First-principles data

Crystal; Symmetry; Case; Theory; Lowest optical phonon frequency ω_opt(Γ) in r2SCAN (< 0 if imaginary) [cm⁻¹]; r2SCAN frequency of the highest-lying Γ phonon before the LO-TO correction [cm⁻¹]; Lowest cell-doubling phonon frequency (r2SCAN, negative if imaginary) [cm⁻¹]; Frequency of the leading phonon instability in r²SCAN (negative, 0 if no mode is unstable) [cm⁻¹]; Highest r2SCAN phonon frequency [cm⁻¹]; ⟨ωph⟩ (r2SCAN) [cm⁻¹]
SnOF2; C2/c; element: Sn; r2SCAN, harmonic; 140; 859; 47; 0; 939; 316